First-principles data

At the DFT-r2SCAN level, the (013) face of Al2InMgBa (space group Imm2, orthorhombic) (Al-terminated, with In beneath) shows a workfunction of 3.75 eV. According to DFT-r2SCAN, the (112) face of NiNb2Si2 (space group C2/m, monoclinic) (no spin) has a workfunction of 4.74 eV.